First-principles data

Hf3Au2CuAl3 [P31m], neutral Al-on-Hf antisite, 27-atom cell, from the pure elements by PBEsol => defect formation energy 0.83 eV
BaBi2O4 [C2/m], at 3 GPa by rVV10 => min. optical phonon freq. at Γ (imag. as negative) 44.03 1/cm
Ag2ZnAlS4 [I-4] by r²SCAN => electric field gradient Vzz at Zn -0.45 ×10²¹ V/m², Zn quadrupolar asymmetry parameter ηQ 0.00, magnitude of CQ(Zn) 1.34 MHz, max. NQR freq. (Zn) 0.401 MHz, electric field gradient Vzz at Al 0.10 ×10²¹ V/m², Al quadrupolar asymmetry parameter ηQ 0.00
LaBiOSe2 [P4/nmm] by r2SCAN+rVV10 => electron density-of-states effective mass 0.90 m_0, effective DOS Nc (T = 300 K) 2.2e+19 cm^-3, energy offset of the second conduction band from the first 0.00 eV, hole effective mass mp* 0.23 m_0, hole density-of-states effective mass 1.2 m_0, effective DOS Nv (T = 300 K) 3.3e+19 cm^-3
Ba4Ru2WO12 [R3m] by r²SCAN => linear pressure coefficient of Eg -20.5 meV/GPa, calculated dE_g/d ln V 2.31 eV, calculated logarithmic volume derivative of the minimum direct bandgap 2.31 eV, d ln M/d ln V 0.43, K 113 GPa
C14H18N2O [P-1] by r2SCAN+rVV10 => electron occupation of the 2p subshell per nitrogen atom 3.5, barycentre of the filled part of the N 2p band referenced to the valence band edge Ev -5.40 eV
CaAgRhH6 [F-43m], -1.5% uniaxial strain along [001] by HSE06+BSE => refractive index at 589 nm including excitonic effects 2.482
Sr2Pd4Ga3Si [P-4m2] by r²SCAN => average net Bader charge per Sr atom 1.41 e, average net Bader charge per Pd atom -0.90 e, average net Bader charge per Ga atom 0.23 e, average net Bader charge per Si atom 0.09 e
Ni3Rh5 [P-6m2], double counting: fixed, bands: r2scan, kelvin: 600 by r2SCAN+DMFT at 600 K with a fixed double counting => proportion of states on the magnetic ions at the poorer edge of the DMFT band gap, defined as 0 if the gap is absent or set by a broad band 0.00 %
MgFe4P12 [Im-3] by r²SCAN => electron occupation of the 3d subshell per iron atom 7.1, occupied Fe 3d band center relative to the Fermi level -1.65 eV, electron occupation of the 3p subshell per phosphorus atom 3.5, occupied P 3p band center relative to the Fermi level -4.06 eV
Sc2ZrInB [P4/mmm] by r²SCAN => reflectance trough wavelength 620 nm, reflectivity at the dip 44 %
Ag2CdGeTe2Se2 [C2], holes in the valence band by r2SCAN + SOC (remark: The undoped crystal's own electrons and holes change the coefficient by 10 μV/K or more up to 10¹⁹ per cm³ at 600 K and up to 10²⁰ at 900 K, and the second set's often at heavier doping and lower temperature too. Those values, of which some even have their sign reversed, hang on the gap, and on giving electrons and holes the same relaxation time. r2SCAN usually makes a gap too narrow. HSE06 gives these bands a gap of 0.67 eV) => Seebeck coefficient S at T = 300 K and doping concentration 1e+18 cm⁻³ 441 uV/K, Seebeck coefficient S at T = 300 K and doping concentration 1e+19 cm⁻³ 268 uV/K, Seebeck coefficient S at T = 300 K and doping concentration 1e+20 cm⁻³ 134 uV/K, Seebeck coefficient S at T = 300 K and doping concentration 1e+21 cm⁻³ 63 uV/K
B2 RhAl [Pm-3m] by GW (G0W0 from PBEsol) => calculated band gap 0.00 eV
quadruple perovskite TbCu3Fe4O12 by r2SCAN+U => single-axis rms displacement u_rms (Tb, 298 K) 0.082 Å, single-axis rms displacement u_rms (Cu, 298 K) 0.060 Å, single-axis rms displacement u_rms (Fe, 298 K) 0.062 Å, single-axis rms displacement u_rms (O, 298 K) 0.073 Å
CrIrCoSn [F-43m] by PBEsol => N(E) within ~0.2 eV of EF 0.717 states/eV per atom, mean carrier speed at the Fermi energy 1.887 10⁵ m/s, spin polarisation near the Fermi level 95.81 %, largest local spin magnetic moment μ_spin 2.568 μ_B
KPaVO4 [Imma] by r2SCAN+U => E_above_hull 157 meV per atom, theoretical density 5.78 g/cm³, formation energy per atom including spin-orbit coupling -2.932 eV/atom
HP-clinoenstatite MgSiO3, sheared by +1.8% between the [001] and [010] axes by r²SCAN => conduction-band effective mass 0.42 m_0
Sr2CrUO6 [P2_1/c] by HSE06 => calculated band gap 3.83 eV
LiMg2Ga [Fm-3m], holes in the valence band by HSE06 + SOC => Seebeck coefficient S at T = 900 K and doping concentration 1e+18 cm⁻³ -6 uV/K, Seebeck coefficient S at T = 900 K and doping concentration 1e+19 cm⁻³ -6 uV/K, Seebeck coefficient S at T = 900 K and doping concentration 1e+20 cm⁻³ -5 uV/K, Seebeck coefficient S at T = 900 K and doping concentration 1e+21 cm⁻³ 7 uV/K
MgAg2SnS4 [P-42m], biaxially strained by -2% in the (001) plane by DSH => calculated direct gap Eg,dir 2.266 eV
Ruddlesden–Popper Sr4Ru3O10 [Cmce] by r²SCAN => N_4d(EF) of Sr in states/(eV·Sr atom) 0.019, N_4d(EF) of Ru in states/(eV·Ru atom) 0.60, N_2p(EF) of O in states/(eV·O atom) 0.079
Mn5Ru3 [Cmmm] by r²SCAN => nearest-neighbour Mn–Ru distance 2.57 Å, Mn–Mn nearest-neighbor distance 2.63 Å
ordered Hf0.5Ti0.5Br3 [P-31m] by r2SCAN+D3(BJ) (remark: doubtful: the k-mesh, or the interpolation on it, may be too coarse) => magnetic moment per atom 0.07 μ_B/atom
RbSrUBr6 [P-31c] by r2SCAN+U => barycentre of the filled part of the Br 4p band referenced to the valence band edge Ev -3.27 eV
CaMg4 [Immm] by r²SCAN => stiffness coefficient c11 48.8 GPa, stiffness coefficient c12 19.3 GPa, stiffness coefficient c13 15.1 GPa, stiffness coefficient c22 67.0 GPa, stiffness coefficient c23 17.2 GPa, stiffness coefficient c33 75.0 GPa
ordered Cd0.8Zn0.2S [R3m], v_Cd, 3a position with (x, y, z) = (0, 0, 0.2) by r2SCAN with HSE06 band edges (remark: further charges may be stable) => trap level Et − Ev (+2/+4) 0.09 eV, trap depth Ec − Et (+2/+4) 2.11 eV, trap level Et − Ev (-2/-1) 1.21 eV, trap depth Ec − Et (-2/-1) 0.99 eV
Cd2ZnSe3 [Imm2], v_Zn by HSE06 (remark: further charges may be stable) => trap level Et − Ev (0/+2) 0.44 eV, trap depth Ec − Et (0/+2) 1.27 eV
TaZnGaMg [I-4m2], using the TaZnGaAl cell parameters by HISS => min. optical phonon freq. at Γ (imag. as negative) 101.6 1/cm
CaBiS3 [C2/m] by r2SCAN+SOC => calculated direct gap Eg,dir 1.435 eV
YGaAl2N4 [Pmm2], +3.6% uniaxial strain parallel to [010] by optPBE-vdW (remark: without LO-TO splitting) => ω_max(Γ) 685 1/cm
La3Mg3PdAu2 [P-62m] by r²SCAN => bulk resistivity times mean free path along the axis where the product is largest 17.3 ×10⁻¹⁶ Ω m²
Ru3Cu4Co [Amm2], using the Ru3Rh4Co cell parameters by r²SCAN => average nearest-neighbor distance ⟨dNN⟩ 2.624 Å, average nearest-neighbor distance at the 12-coordinate Cu site 2.669 Å